DFT results

* monoclinic ZrO2 in P21/c: r2SCAN+U net spin moment 0.00 μB/atom
* cubic Cr3B7O13Br boracite: r2SCAN+U and HSE06 maximum thickness-shear electromechanical coupling coefficient k² 3.2 %, max. e31,f (clamped film) 0.60 C m⁻², maximum energy harvesting figure of merit 4.3 GPa
* Rh3Al5 in Cmmm, No. 65: DFT (r2SCAN) average volume of rhodium atoms by Bader partitioning 25.5 Å³, average volume of aluminum atoms by Bader partitioning 6.9 Å³
* Na6Cu9(PO4)8 in P-1, No. 2: DFT (r2SCAN) stiffness matrix element C44 34.1 GPa, stiffness matrix element C55 42.7 GPa, stiffness matrix element C66 36.4 GPa, stiffness matrix element C14 -5.1 GPa, stiffness matrix element C15 3.5 GPa, stiffness matrix element C16 14.5 GPa
* BaHgAsH in P4/nmm, No. 129: hybrid DFT (HSE06) (remark: doubtful: it relaxed to a cell whose proportions differ from the given one's by over 8%) lowest zone-center optical phonon frequency (negative if imaginary) -30.01 cm-1
* ZrW2O8 in P213: DFT (r2SCAN) average volume of zirconium atoms by Bader partitioning 10.2 Å³, average volume of tungsten atoms by Bader partitioning 11.4 Å³, average volume of oxygen atoms by Bader partitioning 18.1 Å³
* K3SbSe3 in P2_13, No. 198: r2SCAN+rVV10 shifted to the HSE06 gap n(0) 2.15, ion-clamped dielectric constant 4.64, real refractive index (589 nm) 2.32, reciprocal dispersive power 8.1, threshold energy for direct absorption of 1 per micrometer 3.15 eV, theoretical absorption edge offset above Eg 0.05 eV
* Au2SnS3 in Cmc2_1, No. 36: r2SCAN+rVV10 conduction-band effective mass 0.52 m_0
* C18H13BrN2O2 in Pc, No. 7: r2SCAN+rVV10 energy spacing of the two uppermost valence bands 0.00 eV
* Y3B2 in P2_1/m, No. 11: DFT (r2SCAN) (remark: the magnetic order is undecided) maximum on-site magnetic moment 0.38 μ_B, spontaneous magnetization 0.13 T, magnitude of the spin polarisation of the Fermi-level density of states 4 %, energy advantage of parallel spin alignment over the best alternative arrangement 0.0 meV per magnetic atom
* YCrGeO5 in Pbam, No. 55: r2SCAN+U shifted to the HSE06 gap n(0) 1.98, ion-clamped dielectric constant 3.92, real refractive index (589 nm) 2.01, optical anisotropy Δn in the long-wavelength limit 0.059, birefringence at a wavelength of 589 nm 0.065, reciprocal dispersive power 42
* Th2AsI2 in P-3m1, No. 164: r2SCAN+rVV10 As NQCC (absolute value) 22.4 MHz, highest NQR transition frequency for As 11.2 MHz, I-site Vzz 3.32 ×10²¹ V/m², asymmetry parameter of the electric field gradient at I 0.00, I NQCC (absolute value) 55.3 MHz, highest NQR transition frequency for I 16.6 MHz